Computed values

compound & symmetry & system & functional & remark & total energy with respect to the ferromagnetically initialized calculation [meV per Cr atom] \\
\hline
Ca₂CrO₄ & I4/mmm, tetragonal & spins antiparallel between neighbouring (110) planes & r2SCAN meta-GGA & doubtful: it includes the strain energy of another functional's geometry & 104.5 \\